compound	space group	system	theory	remark	result
GeCu₂O₄	Fddd, no. 70	+2% biaxial strain in the (110) plane	HSE06 hybrid DFT	-	lattice constant a 5.576 Å; lattice constant c 10.11 Å; density 5.574 g/cm³; mean distance to the nearest neighbour 1.814 Å; shortest distance from Cu to its first shell of neighbours 1.923 Å; longest distance from Cu to its first shell of neighbours 1.965 Å
Rb2MgSnCl6	Fm-3m	-	r2SCAN+rVV10	-	nearest neighbours (Mg–Cl) 2.48 Å; nearest neighbours (Sn–Cl) 2.76 Å; nearest neighbours (Rb–Cl) 3.71 Å
NpI₂Cl₃	Imm2, no. 44	-	r2SCAN+rVV10 shifted to the HSE06 gap	-	theoretical onset above band gap 0.11 eV; onset of direct absorption at 10 per μm 0.93 eV; efficiency of an ideal solar cell 0.5 μm thick by direct absorption 18.6 %
USiAsO	Pmmn	-	r2SCAN meta-GGA	-	sizes of spin moments (with spin-orbit coupling, U) 1.61 μB
SnCu₅	C2/m, no. 12	-	r2SCAN meta-GGA	-	colour CIELAB (L*) 82; colour CIELAB (a*) 2; colour CIELAB (b*) 1; colour CIELAB (C*) 2
Nb2GeSiSb2	P-4m2	-	r2SCAN meta-GGA	-	electrons per atom (filled shells, Si 3p) 2.7; band centre from the Fermi level (filled shells, Si 3p) -4.13 eV; electrons per atom (filled shells, Sb 5s) 1.5; band centre from the Fermi level (filled shells, Sb 5s) -10.05 eV; electrons per atom (filled shells, Sb 5p) 3.2; band centre from the Fermi level (filled shells, Sb 5p) -3.76 eV
GaInCs₂Se₄	C2, no. 5	-	PET-MAD-S 1.6 (machine-learned potential)	-	bulk modulus 13 GPa
AlNa₃Te₃	P2₁/c, no. 14	-	r2SCAN+rVV10	-	shear modulus 8.3 GPa; Young's modulus 21.8 GPa; Poisson ratio 0.31; density 3.72 g/cm³; hydrostatic bulk modulus 19.3 GPa; universal anisotropy index 0.47
Fe₃CrSb₂P₆O₂₄	R3, no. 146	-	r2SCAN+U	-	field gradient Vzz (Cr) 0.134 ×10²¹ V/m²; field gradient's asymmetry (Cr) 0.00; quadrupole coupling size (Cr) 0.488 MHz; highest NQR line (Cr) 0.244 MHz
ZnNi₃	C2/m, no. 12	-	r2SCAN meta-GGA	-	net magnetic moment 0.34 μB per atom
AgLa₃O₆	P2/m, no. 10	Eu_La defect, site 2n at 0.39 0.5 0.23	r2SCAN with HSE06 band edges	further charges may be stable	unpaired electrons (charge +1) 5; unpaired electrons (charge 0) 6
InAgP₂Se₅S	P1, no. 1	-	r2SCAN+D3(BJ)	without LO-TO splitting	highest zone-center phonon frequency 539 cm⁻¹